DFT results

r2SCAN+rVV10 gives monolayer GeSe contacted by Ta (111) (remark: the sheet didn't stay whole) a work of separation without relaxation of 5.56 J/m², a contact work function of 3.90 eV and a sheet-induced vacuum level shift of 0.935 eV.

r2SCAN+rVV10 predicts that monolayer MoTe2 contacted by Ag (110) has a work of separation without relaxation of 0.788 J/m², an interfacial spacing of 2.65 angstrom and a contact work function of 4.13 eV.

r2SCAN+rVV10 predicts that monolayer SnS2 contacted by Pb (111) has a work of separation without relaxation of 0.508 J/m², an interfacial spacing of 2.994 angstrom, a contact work function of 3.891 eV and a sheet-induced vacuum level shift of 1.211 eV.

r2SCAN+rVV10 predicts that monolayer WSSe (Se side down) on Cu(111) has a work of separation without relaxation of 0.731 J/m², an interfacial spacing of 2.599 angstrom, a contact work function of 5.040 eV and a sheet-induced vacuum level shift of -0.271 eV.

r2SCAN+rVV10 gives monolayer SnSe2 contacted by In (101) a work of separation without relaxation of 0.860 J/m², an interfacial spacing of 2.511 angstrom, a contact work function of 3.981 eV and a sheet-induced vacuum level shift of 1.069 eV.

r2SCAN+rVV10 gives monolayer Bi2Se3 on Pb(111) a work of separation without relaxation of 0.441 J/m², an interfacial spacing of 3.11 angstrom, a contact work function of 3.93 eV and a sheet-induced vacuum level shift of 0.676 eV.

r2SCAN+rVV10 predicts that monolayer Bi2Se3 contacted by Al (111) has a work of separation without relaxation of 0.506 J/m², an interfacial spacing of 2.833 angstrom, a contact work function of 4.136 eV and a sheet-induced vacuum level shift of 0.463 eV.

r2SCAN+rVV10 gives monolayer TiS3 on Ir(111) (remark: the sheet didn't stay whole) a work of separation without relaxation of 2.63 J/m², an interfacial spacing of 2.19 angstrom, a contact work function of 5.62 eV and a sheet-induced vacuum level shift of -0.670 eV.

r2SCAN+rVV10 gives monolayer PtTe2 contacted by W (110) (remark: the sheet didn't stay whole) a work of separation without relaxation of 2.00 J/m², an interfacial spacing of 2.49 angstrom, a contact work function of 4.89 eV and a sheet-induced vacuum level shift of -0.204 eV.

r2SCAN+rVV10 gives monolayer PdSe2 contacted by AuIn2 (111) (remark: the sheet didn't stay whole) a work of separation without relaxation of 0.675 J/m², an interfacial spacing of 2.24 angstrom, a contact work function of 4.21 eV and a sheet-induced vacuum level shift of 0.485 eV.